Computed values

Formula; Space group; Method; Result
LaGaTeO6; P-31c, No. 163; r2SCAN meta-GGA; "unit cell volume 241.0 Å³; number of atoms in the cell 18"
WReTe4; R3m, No. 160; rVV10; "conventional cell volume (hexagonal axes) 486.9 Å³; number of atoms in the cell 18"